{"compound": "HfZrN2", "space_group": "R-3m", "method": "DFT-r2SCAN", "unit-cell volume (hexagonal axes, 12 atoms) [Å³]": 142.1}
{"compound": "Ga3Al2P2Sb3", "space_group": "Cm", "method": "DFT-PBEsol", "unit cell volume (20 atoms) [Å³]": 499.7, "volume per atom [Å³]": 24.99}
{"compound": "CsMo3Se3", "space_group": "P63/m, #176", "method": "DFT-r2SCAN", "unit cell volume (14 atoms) [Å³]": 368.9}
{"compound": "AgInTe2", "space_group": "P-4m2, #115", "method": "SevenNet-l3i5 (machine-learned potential)", "unit cell volume [Å³]": 140.5, "number of formula units Z": 1}
{"compound": "K4SSe5", "space_group": "Cm, #8", "method": "PET-MAD-S 1.6 (machine-learned potential)", "cell volume [Å³]": 616.0, "number of formula units Z": 2}
{"compound": "Mg2SSe", "space_group": "I-42d", "method": "r2SCAN+D4", "cell volume V [Å³]": 386.9, "number of atoms in the cell": 16}
{"compound": "AgMg2Pt", "space_group": "Fm-3m, #225", "method": "WC", "cell volume V [Å³]": 263.9, "number of formula units Z": 4}
{"compound": "AlGaSe5Sr2", "space_group": "Cmc21, #36", "method": "r2SCAN+rVV10", "cell volume V (36 atoms) [Å³]": 902.5}
{"compound": "As2SSeSi4Zr4", "space_group": "P4/nmm, #129", "method": "DFT-r2SCAN", "conventional cell volume (24 atoms) [Å³]": 431.8}
{"compound": "CaMnO6SrTi", "space_group": "Pmmm, #47", "method": "SevenNet-l3i5+D3(BJ) (machine-learned potential)", "volume of the conventional unit cell [Å³]": 113.6, "number of formula units Z": 1}
{"compound": "hexagonal FeInO3", "space_group": "P63/mmc, #194", "method": "DFT-r2SCAN", "remark": "not the ground state", "cell volume V (Z = 2) [Å³]": 118.8}
{"compound": "Li2HgCl4", "space_group": "Fd-3m", "method": "DFT-r2SCAN", "cell volume [Å³]": 1227, "number of formula units Z": 8}
{"compound": "Al3Cu7Mg6Si2", "space_group": "C2/m, #12", "method": "DFT-r2SCAN", "cell volume (Z = 2) [Å³]": 532.1, "volume per atom [Å³]": 14.78}
{"compound": "NiS2Zr", "space_group": "P2/m, #10", "method": "DFT-r2SCAN", "cell volume (8 atoms) [Å³]": 136.2}
{"compound": "Ag2GaTe3", "space_group": "Cc, #9", "method": "r2SCAN+rVV10", "conventional cell volume (24 atoms) [Å³]": 724.3}
{"compound": "CSi5Sn2", "space_group": "P-42m, #111", "method": "SCAN", "conventional cell volume [Å³]": 160.7, "number of atoms in the cell": 8}
{"compound": "Ag2Se3", "space_group": "Immm, #71", "method": "DFT-r2SCAN", "unit-cell volume [Å³]": 226.9, "number of formula units Z": 2}
{"compound": "PtS4Sn", "space_group": "P2/m, #10", "method": "PBE+D3(BJ)", "cell volume V (6 atoms) [Å³]": 120.2}
{"compound": "BaHgO2", "space_group": "P3121, #152", "method": "MACE-MPA-0 (machine-learned potential)", "cell volume V (Z = 3) [Å³]": 285.2, "volume per atom [Å³]": 23.77}
{"compound": "Mn3NiO8", "space_group": "R-3m, #166", "method": "r2SCAN+U+rVV10", "conventional cell volume (hexagonal axes) [Å³]": 370.1, "number of atoms in the cell": 36}
{"compound": "AgGaHg2S2Se2", "space_group": "Fmm2, #42", "method": "DFT-PBEsol", "volume of the conventional unit cell [Å³]": 791.7, "number of atoms in the cell": 32}
{"compound": "Ta2N", "space_group": "P-3m1", "method": "DFT-r2SCAN", "cell volume V (Z = 1) [Å³]": 40.05}
{"compound": "F5Ga2OW", "space_group": "I4mm, #107", "method": "DFT-r2SCAN", "unit-cell volume [Å³]": 302.3, "number of atoms in the cell": 18}
{"compound": "GeSi9", "space_group": "I-4m2", "method": "DFT-PBEsol", "volume of the conventional unit cell [Å³]": 406.0, "number of atoms in the cell": 20}